1. Au3Fe10Mn3N14 (0001) (No. 166), slab: large: r²SCAN COOH adsorption energy (r2SCAN) -1.42 eV, HCOO adsorption energy (r2SCAN) -0.55 eV, r2SCAN adsorption energy difference (COOH minus HCOO) -0.87 eV